First-principles data

At the DFT-r2SCAN level, the 155Gd Mössbauer parameters of MgZn2-type Ru2Gd shows a Gd Mössbauer isomer shift with respect to a source in SmPd3 of 0.15 mm/s, an electric quadrupole interaction parameter eQV_zz for gadolinium of -0.57 mm/s, a Gd-site Vzz of -1.30 ×10²¹ V/m² and a ηQ(Gd) of 0.00.

At the r2SCAN+rVV10 level, the 155Gd Mössbauer spectrum of RbGdCuSe3 (Cmcm) shows a Gd Mössbauer isomer shift with respect to a source in SmPd3 of 0.49 mm/s, an electric quadrupole interaction parameter eQV_zz for gadolinium of 2.08 mm/s, a Gd-site Vzz of 4.73 ×10²¹ V/m² and a ηQ(Gd) of 0.09.

At the DFT-r2SCAN level, the 155Gd Mössbauer parameters of BiGdBa2O6 (C2/m, no. 12) shows a Gd Mössbauer isomer shift with respect to a source in SmPd3 of 0.46 mm/s, an electric quadrupole interaction parameter eQV_zz for gadolinium of -0.98 mm/s, a Gd-site Vzz of -2.22 ×10²¹ V/m² and a ηQ(Gd) of 0.84.

At the DFT-r2SCAN level, the 155Gd Mössbauer parameters of PtGdGe (Pnma, no. 62) shows a Gd Mössbauer isomer shift with respect to a source in SmPd3 of 0.47 mm/s, an electric quadrupole interaction parameter eQV_zz for gadolinium of 0.72 mm/s, a Gd-site Vzz of 1.64 ×10²¹ V/m² and a ηQ(Gd) of 0.55.

At the DFT-r2SCAN level, the 155Gd Mössbauer spectrum of GdFe3(BO3)4 (R32) shows a Gd Mössbauer isomer shift with respect to a source in SmPd3 of 0.57 mm/s, an electric quadrupole interaction parameter eQV_zz for gadolinium of -4.11 mm/s, a Gd-site Vzz of -9.34 ×10²¹ V/m² and a ηQ(Gd) of 0.00.

At the DFT-r2SCAN level, the 155Gd Mössbauer parameters of Gd2CaO4 (Cmcm, no. 63) shows a Gd Mössbauer isomer shift with respect to a source in SmPd3 of 0.46 mm/s, an electric quadrupole interaction parameter eQV_zz for gadolinium of -5.55 mm/s, a Gd-site Vzz of -12.6 ×10²¹ V/m² and a ηQ(Gd) of 0.70.

At the DFT-r2SCAN level, the 155Gd Mössbauer parameters of V2GdK2RbO8 (P-3m1, no. 164) shows a Gd Mössbauer isomer shift with respect to a source in SmPd3 of 0.49 mm/s, an electric quadrupole interaction parameter eQV_zz for gadolinium of -2.09 mm/s, a Gd-site Vzz of -4.74 ×10²¹ V/m² and a ηQ(Gd) of 0.00.